Formula; Symmetry; Theory; Result
cubic Zn₄Te₃Se; P-43m; r2SCAN+rVV10 and r2SCAN; "elastic constant (C11) 77.5 GPa; elastic constant (C12) 44.5 GPa; elastic constant (C44) 35.3 GPa"
orthorhombic BaSrAgGe₃; Fmmm; r²SCAN; "elastic constant (C11) 124 GPa; elastic constant (C12) 21.3 GPa; elastic constant (C13) 36.2 GPa; elastic constant (C22) 81.5 GPa; elastic constant (C23) 17.9 GPa; elastic constant (C33) 126 GPa"
orthorhombic Y₂Fe₅Al₅; Pmmm; r²SCAN; "elastic constant (C11) 228 GPa; elastic constant (C12) 51.2 GPa; elastic constant (C13) 45.3 GPa; elastic constant (C22) 201 GPa; elastic constant (C23) 55.3 GPa; elastic constant (C33) 184 GPa"
LaRuRhB2; F222; r²SCAN; "elastic constant (C44) 50.7 GPa; elastic constant (C55) 83.5 GPa; elastic constant (C66) 62.5 GPa"
orthorhombic Mg₂RuIrSn₄; Amm2; r²SCAN; "elastic constant (C44) 33.8 GPa; elastic constant (C55) 35.8 GPa; elastic constant (C66) 80.2 GPa"
triclinic Mg₈V₅O₁₆; P1; r2SCAN+U; "elastic constant (C45) 2.0 GPa; elastic constant (C46) 2.6 GPa; elastic constant (C56) -20.8 GPa"
hexagonal KFe(HPO₃)₂; P6₃mc; r2SCAN+U and HSE06; "elastic constant (C11) 179 GPa; elastic constant (C12) 61.4 GPa; elastic constant (C13) 22.9 GPa; elastic constant (C33) 47.0 GPa; elastic constant (C44) 14.7 GPa"
rhombohedral Ba₆RhPtAu₂; R3; r²SCAN; elastic constant (C15) 0.7 GPa
ScTeSe; Cmcm; r2SCAN+rVV10; "elastic constant (C44) 0.5 GPa; elastic constant (C55) 22.6 GPa; elastic constant (C66) 28.9 GPa"
M-dysprosium tantalate; -; r²SCAN; "elastic constant (C11) 296 GPa; elastic constant (C12) 87.8 GPa; elastic constant (C13) 155 GPa; elastic constant (C22) 252 GPa; elastic constant (C23) 102 GPa; elastic constant (C33) 303 GPa"
monoclinic K₃GaSe₃; P2₁/c; r2SCAN+rVV10; "elastic constant (C44) 7.2 GPa; elastic constant (C55) 11.4 GPa; elastic constant (C66) 4.6 GPa; elastic constant (C15) 3.9 GPa; elastic constant (C25) -3.9 GPa; elastic constant (C35) 3.4 GPa"
δ-GaSe; P63mc; r2SCAN+rVV10 and r2SCAN; "elastic constant (C11) 104 GPa; elastic constant (C12) 27.7 GPa; elastic constant (C13) 9.8 GPa; elastic constant (C33) 33.0 GPa; elastic constant (C44) 9.1 GPa"